Calculated properties

cubic MgNi₃S₄ (space group P4̄3m), on the lattice of MnNi3S4 / PBEsol+DMFT / Sommerfeld parameter γ 18.344 mJ/(mol K²)
orthorhombic FeCo₂ (space group Cmmm) / PBEsol+DMFT (remark: not the ground state) / Sommerfeld parameter γ 27.141 mJ/(mol K²)
Ni₄Zn, thin (110)-oriented layer, about 12 Å thick ({210} on the underlying cubic axes), with Pt for the outermost Ni / PBEsol+DMFT / Sommerfeld parameter γ 53.90 mJ/(mol K²)
tetragonal TiZnBi (space group I4/mmm) / PBEsol+DMFT / Sommerfeld parameter γ 7.653 mJ/(mol K²)
YNbP2 (space group R-3m) / PBEsol+DMFT / Sommerfeld parameter γ 4.204 mJ/(mol K²)
VRh3 (space group Pm-3m) / PBEsol+DMFT / Sommerfeld parameter γ 6.524 mJ/(mol K²)
NbC (space group Amm2) / PBEsol+DMFT / Sommerfeld parameter γ 4.354 mJ/(mol K²); vs measured: NbC (Fm-3m): Sommerfeld coefficient 2.6 mJ/(mol K²) (low-temperature specific heat)
tetragonal Ti₄Fe₃Ir (space group P4/mmm) / PBEsol+DMFT / Sommerfeld parameter γ 19.896 mJ/(mol K²)
hexagonal Mo₂VC (space group P6₃/mmc), on the lattice of Ti2VC / PBEsol+DMFT / Sommerfeld parameter γ 14.228 mJ/(mol K²)
Hf2TiC2 (space group R-3m) / PBEsol+DMFT / Sommerfeld parameter γ 4.295 mJ/(mol K²)
orthorhombic Mg₂VSb₃ (space group Cmcm) / PBEsol+DMFT / Sommerfeld parameter γ 4.338 mJ/(mol K²)
tetragonal Hf₂Ta₂WRu (space group P4/mmm), 1 + 1 superlattice / PBEsol+DMFT / Sommerfeld parameter γ 15.816 mJ/(mol K²)
cubic TaV₃C₄ (space group Pm3̄m) / PBEsol+DMFT / Sommerfeld parameter γ 12.568 mJ/(mol K²)
BaIrRhCu (space group R3m), (11-20) surface, 4.3 Å film / PBEsol+DMFT / Sommerfeld parameter γ 28.432 mJ/(mol K²)
tetragonal ZrScRu₂Co₄C₂ (space group I4/mmm) / PBEsol+DMFT / Sommerfeld parameter γ 29.84 mJ/(mol K²)
orthorhombic TaTiSi₄ (space group F222) / PBEsol+DMFT / Sommerfeld parameter γ 3.414 mJ/(mol K²)
HfNb2Mo (space group P4/mmm), +4.5% shear strain between [001] and [100] / PBEsol+DMFT / Sommerfeld parameter γ 12.808 mJ/(mol K²)
ScHfPtPd (space group F-43m) / PBEsol+DMFT / Sommerfeld parameter γ 7.468 mJ/(mol K²)
tetragonal TaV₂Ge₂ (space group P4/mbm), +1% uniaxial strain along [100] / PBEsol+DMFT / Sommerfeld parameter γ 11.840 mJ/(mol K²)
shandite-type Ni₃In₂Se₂ / PBEsol+DMFT / Sommerfeld parameter γ 10.563 mJ/(mol K²)
hexagonal Zr₃PtNi₂Zn₃ (space group P6̄2m) / PBEsol+DMFT / Sommerfeld parameter γ 14.148 mJ/(mol K²)
monoclinic ordered Zr₀.₇₅Ti₀.₂₅CoGe (space group Pm), +0.8% uniaxial strain along [100] / PBEsol+DMFT / Sommerfeld parameter γ 6.720 mJ/(mol K²)
monoclinic TiW₂N₃ (space group Cm) / PBEsol+DMFT / Sommerfeld parameter γ 4.806 mJ/(mol K²)
W2Co6AlCu3 (space group I4mm) / PBEsol+DMFT / Sommerfeld parameter γ 79.54 mJ/(mol K²)
Zr3V2CN4 (space group P3m1) / PBEsol+DMFT / Sommerfeld parameter γ 23.35 mJ/(mol K²)
NiAs-type molybdenum mononitride (MoN) / PBEsol+DMFT / Sommerfeld parameter γ 2.402 mJ/(mol K²)
ThCr2Si2-type RbCo₂Se₂ (space group I4/mmm) / PBEsol+DMFT / Sommerfeld parameter γ 87.10 mJ/(mol K²)
orthorhombic Fe₂AlB₂ (space group Cmmm), +3.6% shear strain between [100] and [001] / PBEsol+DMFT / Sommerfeld parameter γ 25.775 mJ/(mol K²)
rhombohedral TiNb₂GaC₃ (space group R3m) / PBEsol+DMFT / Sommerfeld parameter γ 17.136 mJ/(mol K²)
tetragonal YCu₂O₄ (space group I4₁/a) / PBEsol+DMFT / Sommerfeld parameter γ 18.998 mJ/(mol K²)
MgLaNi2P2 (space group P-3m1) / PBEsol+DMFT / Sommerfeld parameter γ 8.322 mJ/(mol K²)
tetragonal CrRh₄ (space group I4/m), -1% biaxial strain in the (001) plane / PBEsol+DMFT / Sommerfeld parameter γ 33.995 mJ/(mol K²)